First-principles data

| Crystal | Symmetry | Theory | Formation energy [eV/atom] |
|---|---|---|---|
| RaTiSi2O7 | P-1 | r2SCAN | -3.20 |